ordered AgTe₀.₅Se₀.₅ (No. 8)
functional: r2SCAN+rVV10
d_NN(Ag–Se): 2.66 Å
d_NN(Te–Se): 2.68 Å
d_NN(Ag–Te): 2.70 Å

ordered TiI₀.₅BrCl₀.₅ (No. 31)
functional: r2SCAN+U+rVV10
d_NN(Ti–Cl): 2.58 Å
d_NN(Ti–Br): 2.71 Å
d_NN(Ti–I): 2.90 Å

Zr₆FeGa₂ (No. 189)
functional: r2SCAN
d_NN(Zr–Fe): 2.58 Å
d_NN(Zr–Ga): 2.92 Å

La₆Pt₅Cu (No. 2)
functional: r2SCAN
d_NN(La–Pt): 2.89 Å
d_NN(La–Cu): 3.03 Å

VNiB₂ (No. 62)
functional: r2SCAN
NN B–B separation: 1.75 Å
d_NN(Ni–B): 1.95 Å
d_NN(V–B): 2.25 Å

Mg₃Au₄Al₂ (No. 12)
functional: r2SCAN
d_NN(Au–Al): 2.51 Å
d_NN(Mg–Au): 2.79 Å

Rb₃K₂NaI₆ (No. 12)
functional: r2SCAN+rVV10
d_NN(Na–I): 3.32 Å
d_NN(K–I): 3.48 Å
d_NN(Rb–I): 3.59 Å

Li4MnI6F (F-43m)
functional: r2SCAN+U+rVV10
d_NN(Li–F): 1.91 Å
d_NN(Li–I): 2.78 Å
d_NN(Mn–I): 2.82 Å

LiBiCu₂F₈ (No. 97)
functional: r2SCAN
d_NN(Cu–F): 1.90 Å
d_NN(Li–F): 2.31 Å
d_NN(Bi–F): 2.35 Å

ordered CaIn₁.₅Ga₀.₅ (No. 156)
functional: r2SCAN
d_NN(In–Ga): 2.87 Å
NN In–In separation: 2.88 Å
d_NN(Ca–Ga): 3.11 Å
d_NN(Ca–In): 3.18 Å

Lu₅Pt₃ (No. 193)
functional: r2SCAN
d_NN(Lu–Pt): 2.86 Å

C₁₂H₁₆Cl₂N₂O (No. 2)
functional: r2SCAN+rVV10
d_NN(H–O): 0.98 Å
d_NN(H–N): 1.07 Å
d_NN(C–H): 1.08 Å
d_NN(C–N): 1.34 Å
NN C–C separation: 1.37 Å
d_NN(H–Cl): 1.92 Å

BaCuSb (No. 109)
functional: r2SCAN+rVV10
d_NN(Cu–Sb): 2.65 Å
d_NN(Ba–Cu): 3.48 Å

TiNbCu2Sn4 (P4mm)
functional: r2SCAN
d_NN(Cu–Sn): 2.60 Å
NN Sn–Sn separation: 2.86 Å
d_NN(Ti–Sn): 2.94 Å
d_NN(Nb–Sn): 2.96 Å

NdPd₂Ge (No. 62)
functional: r2SCAN
d_NN(Pd–Ge): 2.55 Å
d_NN(Nd–Pd): 3.05 Å

MnIn₂SnO₆ (No. 146)
functional: r2SCAN+U
d_NN(Sn–O): 2.05 Å
d_NN(In–O): 2.12 Å
d_NN(Mn–O): 2.12 Å

CaMgPtGa (No. 36)
functional: r2SCAN
d_NN(Pt–Ga): 2.63 Å
d_NN(Mg–Pt): 2.65 Å
d_NN(Ca–Pt): 2.88 Å

Mg9Si5 (R-3c)
functional: r2SCAN
d_NN(Mg–Si): 2.69 Å

Mg₂WPd₉ (No. 123)
functional: r2SCAN
NN Pd–Pd separation: 2.71 Å
d_NN(W–Pd): 2.71 Å
d_NN(Mg–Pd): 2.75 Å

MoCo₂ (No. 63)
functional: r2SCAN
NN Co–Co separation: 2.52 Å
d_NN(Mo–Co): 2.57 Å

BiMn(AsO₄)₂ (No. 119)
functional: r2SCAN+U
d_NN(As–O): 1.69 Å
d_NN(Mn–O): 2.24 Å
d_NN(Bi–O): 2.28 Å

Rb₂CeU₃O₁₂ (No. 166)
functional: r2SCAN
d_NN(U–O): 2.01 Å
d_NN(Ce–O): 2.24 Å
d_NN(Rb–O): 3.10 Å

LiNi(SO4)2 (P1)
functional: r2SCAN+U
d_NN(S–O): 1.44 Å
d_NN(Li–O): 1.87 Å
d_NN(Ni–O): 1.94 Å

Zr₄Co₃In₁₆ (No. 123)
functional: r2SCAN
d_NN(Co–In): 2.44 Å
NN In–In separation: 2.86 Å
d_NN(Zr–In): 3.13 Å

Zr₁₀In₃Bi₃ (No. 189)
functional: r2SCAN
NN Zr–Zr separation: 2.86 Å
d_NN(Zr–In): 2.93 Å
d_NN(Zr–Bi): 2.97 Å

KSb3O4Cl2 (Amm2)
functional: r2SCAN
d_NN(Sb–O): 2.09 Å
d_NN(K–O): 2.74 Å
d_NN(K–Cl): 3.06 Å

Ta4AlGeC2 (P-6m2)
functional: r2SCAN
d_NN(Ta–C): 2.18 Å
d_NN(Ta–Ge): 2.69 Å
d_NN(Ta–Al): 2.85 Å

Nb6Pd5Au (Immm)
functional: r2SCAN
NN Nb–Nb separation: 2.78 Å
NN Pd–Pd separation: 2.79 Å
d_NN(Pd–Au): 2.80 Å

CuAuGa₂Te₄ (No. 121)
functional: r2SCAN+rVV10
d_NN(Cu–Te): 2.54 Å
d_NN(Ga–Te): 2.66 Å
d_NN(Au–Te): 2.70 Å

Ba4Ir6O19 (I23)
functional: r2SCAN
d_NN(Ir–O): 1.93 Å
d_NN(Ba–O): 2.52 Å

RaAg₄S₃ (No. 63)
functional: r2SCAN
d_NN(Ag–S): 2.49 Å
d_NN(Ra–S): 3.32 Å

cubic cerous oxide
functional: r2SCAN+U
d_NN(Ce–O): 2.38 Å